Computed values

1. Ti2Nb4Ni9 (C2/m): MACE-MPA-0 (machine-learned potential) Debye temperature ΘD from the average sound velocity 373.8 K
2. VPdAl2 (P4/mmm): HSE06 Debye temperature ΘD from the average sound velocity 445.0 K